DFT results

Q: What does HSE06 hybrid DFT give for Gd<sub>3</sub>Os<sub>2</sub>O<sub>10</sub> (P-1)?
A: The calculated E<sub>g</sub> (direct) is 0.37 eV.

Task: estimate the HSE06 hybrid DFT result for GaZrBr7 (Pc).
Answer: calculated E<sub>g</sub> (direct) 4.06 eV and calculated E<sub>g</sub>^SOC 3.99 eV